According to r2SCAN+U+rVV10, ferric bromide (FeBr₃) [No. 58] has a unit-cell volume of 413.4 Å³, a number of atoms in the cell of 16 and a volume per atom of 25.84 Å³.
At the r2SCAN level, Cu₇LaO₁₂ [No. 204] shows a unit-cell volume (Z = 2) of 387.6 Å³.
At the r2SCAN level, Al₅NiPd₄ [No. 123] shows a unit-cell volume of 137.2 Å³ and a number of formula units Z of 1.
At the HSE06 level, CdBeO₂ [No. 31] shows a unit-cell volume of 82.50 Å³, a number of formula units Z of 2 and a volume per atom of 10.31 Å³.
At the HSE06 level, CaIn2SiGe [C2/m] shows a unit-cell volume of 496.5 Å³ and a number of formula units Z of 4.
According to SevenNet-0 (machine-learned potential), Si2GeSn [Pmma] has a unit-cell volume of 194.7 Å³, a number of formula units Z of 2 and a volume per atom of 24.33 Å³.
At the PET-MAD-S 1.6 (machine-learned potential) level, AlGaNP [No. 26] shows a unit-cell volume of 120.5 Å³ and a number of atoms in the cell of 8.
According to PBEsol, Sn₄AgCo₂ [No. 166] has a unit-cell volume (hexagonal axes) of 401.7 Å³, a number of atoms in the cell of 21 and a volume per atom of 19.13 Å³.
According to HSE03, In5Al3P4Sb4 [R3m] has a unit-cell volume (hexagonal axes) of 1351 Å³ and a number of formula units Z of 3.
According to r2SCAN+rVV10, NiLa₄Sb₅ [No. 115] has a unit-cell volume (Z = 8) of 2454 Å³.
According to PBE, SnOsSe [No. 31] has a unit-cell volume (Z = 2) of 120.4 Å³.
According to r2SCAN, manganite (manganese(III) oxyhydroxide) has a unit-cell volume of 135.2 Å³ and a number of formula units Z of 4.
According to r2SCAN, Bi7Ru16NbO48 [P-31m] has a unit-cell volume (Z = 1) of 893.5 Å³.
At the MACE-MPA-0 (machine-learned potential) level, LiCuO [I4/mmm] shows a unit-cell volume (Z = 8) of 286.4 Å³.
At the PW91 level, WZrC₂ [No. 187] shows a unit-cell volume (4 atoms) of 45.99 Å³.
According to revPBE+D3(BJ), rock-salt SrTe [Fm-3m] has a unit-cell volume (Z = 4) of 285.0 Å³.
According to PBEsol, cattierite (cobalt disulfide) has a unit-cell volume of 157.2 Å³, a number of formula units Z of 4 and a volume per atom of 13.10 Å³.
According to HSE06, cobalt disilicide (CoSi₂) [No. 140] has a unit-cell volume of 140.2 Å³ and a number of atoms in the cell of 12.
At the MACE-MPA-0 (machine-learned potential) level, NiCu6Al7 [P2/m] (remark: doubtful: it relaxed to a cell whose proportions differ from the given one's by over 8%) shows a unit-cell volume of 183.1 Å³ and a number of formula units Z of 1.
According to HSE06, Co₆Hf₃B₃SiGe₂ [No. 42] has a unit-cell volume of 706.9 Å³ and a number of formula units Z of 4.
At the vdW-DF3-opt1 level, InAgCu₃ [No. 8] shows a unit-cell volume of 143.5 Å³ and a number of atoms in the cell of 10.
At the r2SCAN level, ZrSi₂N₄ [No. 6] shows a unit-cell volume of 170.2 Å³ and a number of atoms in the cell of 14.
According to PBEsol, Fe2SnSi [Immm] has a unit-cell volume of 100.1 Å³, a number of atoms in the cell of 8 and a volume per atom of 12.51 Å³.
At the r2SCAN level, SnCa₂Te₃ [No. 164] shows a unit-cell volume (Z = 1) of 196.5 Å³.